Simulation summary

Ag4Cr3Fe2Li3O16 [#8], temperature: 300
functional: Boltzmann equation in PET-OMat, on a structure that the potential relaxed and DFT didn't
average fractional linewidth Γ/ω at room temperature from the phonon BTE with an ML potential: 48.65 %

Mg4Pd3In [P4/mmm]
functional: r2SCAN meta-GGA
E_f: -0.57 eV atom⁻¹

AlZr5 [#65]
functional: DFT (PBEsol)
remark: doubtful: the average over energy may be far from the value at the Fermi level itself, and can even change the other way
near-Fermi-level density of states (DOS, window half-width ≈ 0.2 eV): 1.080 states/eV per atom

tetragonal ZnGeAs2 (100)/tetragonal AlInP2 (001) [zincblende (100)], coincidence cell 3
functional: r²SCAN+rVV10
minimum atom–atom separation across the interface: 2.33 Å

GaLaZn [#194], neutral vacancy on the Zn sublattice, Zn-rich
functional: r2SCAN meta-GGA
remark: Another defect let the crystal relax to a form that is 20 meV per atom lower, so the crystal is unstable at 0 K, and these numbers are for the undistorted form
formation enthalpy: 1.36 eV

Sr5YTe6 [C2/m]
functional: r²SCAN+rVV10
DOS at the Fermi level: 0.25 per eV per atom

InO4Ta [#12], at 300 K
functional: r2SCAN meta-GGA
median mean free path (MFP) of heat-conducting phonons: 43 nm
median phonon group velocity (heat-carrying modes): 2.6 km/s
median relaxation time of heat-carrying phonons: 12 ps

Al3Cu3MoNb [#25], +1.2% uniaxial strain along [001]
functional: PET-OMAD-S (machine-learned potential)
volume: 14.2 Å^3/atom